r2SCAN+rVV10 shifted to the HSE06 gap predicts that KNaZrS3 [C2/c] has a refractive index at 589 nm for light polarized at 26° to a of 2.16, a refractive index at 589 nm for light polarized along b of 2.38 and a n(589 nm) at 12° from c of 2.38.

r2SCAN+rVV10 shifted to the HSE06 gap predicts that HgAlTeI [P3m1] has a refractive index for 589 nm light polarised normal to the c axis of 2.66 and a refractive index along the c axis at 589 nm of 2.78.

r2SCAN+U shifted to the HSE06 gap predicts that PuCeLi₂F₈ [I-4, no. 82] has a refractive index for 589 nm light polarised normal to the c axis of 1.52 and a refractive index along the c axis at 589 nm of 1.54.

r2SCAN+rVV10 shifted to the HSE06 gap gives Sc₃Cu₂RbTe₆ [C2/m, no. 12] a refractive index at 589 nm for light polarized along b of 3.49, a n(589 nm) at 4° from c of 3.77 and a principal refractive index at 589 nm (axis close to the bc-plane normal) of 4.26.

r2SCAN shifted to the HSE06 gap gives ZrSrLi₂O₄ [I-42m, no. 121] a refractive index for 589 nm light polarised normal to the c axis of 1.86 and a refractive index along the c axis at 589 nm of 1.89.

r2SCAN shifted to the HSE06 gap+SOC predicts that Bi₃YSe₆ [P2₁/m, no. 11] has a refractive index at 589 nm for light polarized along b of 3.97, a n(589 nm) at 53° from c of 4.25 and a refractive index at 589 nm for light polarized at 36° to a of 4.78.

r2SCAN shifted to the HSE06 gap gives AgAsS [Pnma, no. 62] a refractive index at 589 nm for light polarized along a of 3.34, a refractive index at 589 nm for light polarized along b of 3.00 and a refractive index along the c axis at 589 nm of 3.24.

r2SCAN+rVV10 shifted to the HSE06 gap gives Cs₂GeSe₃ [C2/m, no. 12] a refractive index at 589 nm for light polarized along b of 2.08, a refractive index at 589 nm for light polarized at 14° to a of 2.22 and a n(589 nm) at 48° from c of 2.26.

r2SCAN+rVV10 shifted to the HSE06 gap gives C₅H₇CdCl₂NO₂ [P2₁2₁2₁, no. 19] a refractive index at 589 nm for light polarized along a of 1.60, a refractive index at 589 nm for light polarized along b of 1.81 and a refractive index along the c axis at 589 nm of 1.90.

r2SCAN+U shifted to the HSE06 gap predicts that Rb3MnF7 [P4/mbm] has a refractive index for 589 nm light polarised normal to the c axis of 1.54 and a refractive index along the c axis at 589 nm of 1.55.

r2SCAN+rVV10 shifted to the HSE06 gap gives Tl4PoSe4 [C2/m] a refractive index at 589 nm for light polarized at 16° to a of 5.38, a refractive index at 589 nm for light polarized along b of 5.78 and a n(589 nm) at 47° from c of 5.95.

r2SCAN shifted to the HSE06 gap+SOC gives CdPb₃Cl₈ [C222, no. 21] a refractive index at 589 nm for light polarized along a of 2.13, a refractive index at 589 nm for light polarized along b of 2.04 and a refractive index along the c axis at 589 nm of 2.20.

r2SCAN shifted to the HSE06 gap predicts that PuCa₂Tl₂O₆ [C2/m, no. 12] has a n(589 nm) at 27° from c of 2.15, a refractive index at 589 nm for light polarized at 45° to a of 2.26 and a refractive index at 589 nm for light polarized along b of 2.28.

r2SCAN+rVV10 shifted to the HSE06 gap predicts that Li3PmTm2Te6 [C2/m] has a refractive index n for 589 nm light polarised normal to (001) of 2.98, a refractive index at 589 nm for light polarized along b of 3.25 and a refractive index at 589 nm for light polarized along a of 3.25.

r2SCAN+rVV10 shifted to the HSE06 gap gives SnErTlCl₆ [P312, no. 149] a refractive index for 589 nm light polarised normal to the c axis of 1.98 and a refractive index along the c axis at 589 nm of 1.92.

r2SCAN shifted to the HSE06 gap gives CsIO3 [R3m] a refractive index for 589 nm light polarised normal to the c axis of 1.95 and a refractive index along the c axis at 589 nm of 1.77.